Compound & Space group & Method & Result \\
\hline
C$_{10}$H$_{16}$BrN$_{2}$S$_{4}$Sb & P-1 & r2SCAN+rVV10 & N 2p PDOS per atom integrated over occupied states 3.2; band center ε_2p − E$_{VBM}$ of occupied N states -5.66 eV; H 1s PDOS per atom integrated over occupied states 0.7; band center ε_1s − E$_{VBM}$ of occupied H states -5.38 eV; Sb 5s PDOS per atom integrated over occupied states 1.9; band center ε_5s − E$_{VBM}$ of occupied Sb states -7.50 eV \\
Sc$_{6}$PdIn$_{3}$ intermetallic & P2$_{1}$/m & DFT-r2SCAN & In 5p PDOS per atom integrated over occupied states 2.6; occupied In 5p band centre relative to E$_{F}$ -2.23 eV \\
Pt$_{9}$In$_{2}$Bi intermetallic & P4/mmm & DFT-r2SCAN & Pt 5d PDOS per atom integrated over occupied states 9.0; occupied Pt 5d band centre relative to E$_{F}$ -3.20 eV; In 5s PDOS per atom integrated over occupied states 1.2; occupied In 5s band centre relative to E$_{F}$ -6.44 eV; In 5p PDOS per atom integrated over occupied states 2.0; occupied In 5p band centre relative to E$_{F}$ -4.86 eV \\
MgRhSn intermetallic & F-43m & DFT-r2SCAN & Rh 4d PDOS per atom integrated over occupied states 8.7; occupied Rh 4d band centre relative to E$_{F}$ -2.37 eV; Sn 5s PDOS per atom integrated over occupied states 1.5; occupied Sn 5s band centre relative to E$_{F}$ -7.69 eV; Sn 5p PDOS per atom integrated over occupied states 3.0; occupied Sn 5p band centre relative to E$_{F}$ -3.03 eV \\